| Crystal | Space group | System | lab value | Method | B_0 [GPa] |
|---|---|---|---|---|---|
| CdTe | - | ε_biax = -0.5% in the (110) plane | unstrained CdTe (zincblende, F-43m): bulk modulus = 42.4 GPa | GGA-PBEsol | 43 |
| YCoRu3B4 | P21/m | - | - | r²SCAN | 249 |
| V2CP MAX phase | - | - | - | r²SCAN | 238 |
| Bi2Cs3Cl6F3 | P-3m1, No. 164 | - | - | r²SCAN+rVV10 | 20 |
| LiAu5 | F-43m | - | - | GGA-PBEsol | 121 |
| ZnNaP | P4/nmm, No. 129 | - | - | PET-OMAD-S (machine-learned potential) | 46 |
| Al3YLu2 | P-3m1, No. 164 | - | - | r²SCAN | 70 |
| HfAlCN | R3m, No. 160 | - | - | GGA-PBEsol | 230 |